First-principles data

CdInAlTe₄ in I4̄ by r2SCAN+rVV10 -> volume of the unit cell 471.7 Å³, number of atoms in the cell 14
TiVP2S6 in C2 by PBE+D3(BJ) (remark: doubtful) -> cell volume 364.3 Å³, number of atoms in the cell 20, volume per atom 18.22 Å³
TaNbNiAl5 in Pmm2 by optPBE-vdW -> conventional cell volume 124.9 Å³, number of formula units Z 1
B4BiAsSb2 in Amm2 by MACE-MPA-0 (machine-learned potential) -> conventional cell volume (Z = 2) 285.3 Å³, volume per atom 17.83 Å³
PbHfO₃ in Ima2 by hybrid DFT (HSE06) -> volume of the unit cell 304.9 Å³, number of atoms in the cell 20
In2GaAlP2As2 in C2 by hybrid DFT (HSE06) -> volume of the unit cell 385.1 Å³, number of formula units Z 2
Rb₂Zn₂HfS₅ in Cmcm by DFT (r2SCAN) -> unit cell volume 994.4 Å³, number of formula units Z 4, volume per atom 24.86 Å³
ZrN in P6₃/mmc by DFT (r2SCAN) -> cell volume (Z = 4) 96.64 Å³, volume per atom 12.08 Å³
α-BiI by HSE06+D3 -> unit-cell volume 1201 Å³, number of atoms in the cell 32, volume per atom 37.54 Å³
CsCuThTe₃ in Cmcm by DFT (r2SCAN) -> conventional cell volume (Z = 4) 893.8 Å³, volume per atom 37.24 Å³
AgZnAsO₄ in I4̄ by DFT-PBEsol -> cell volume V 203.5 Å³, number of formula units Z 2
Co2OS in Pmmn by DFT-PBEsol -> conventional cell volume (8 atoms) 80.92 Å³, volume per atom 10.11 Å³
ZrInSe in P4/nmm by r2SCAN+rVV10 -> unit cell volume (6 atoms) 130.0 Å³
LaRh₂Sn in Pmmn by DFT (r2SCAN) -> unit cell volume 173.3 Å³, number of atoms in the cell 8, volume per atom 21.66 Å³
Ag₂Al in C2/c by PET-MAD-S 1.6 (machine-learned potential) -> unit-cell volume 196.4 Å³, number of formula units Z 4, volume per atom 16.37 Å³
Nb₃InO₉ in P6mm by PET-OMat-S (machine-learned potential) -> conventional cell volume 199.7 Å³, number of formula units Z 1, volume per atom 15.36 Å³